| Formula | Functional | Work of interfacial separation [J m⁻²] | Shortest film–substrate distance [Å] | Work function difference (NbB minus YSb) [eV] |
|---|---|---|---|---|
| niobium monoboride (001) [Cmcm]/yttrium antimonide (100) [Fm-3m] interface | r2SCAN+rVV10 | 2.27 | 2.62 | -0.60 |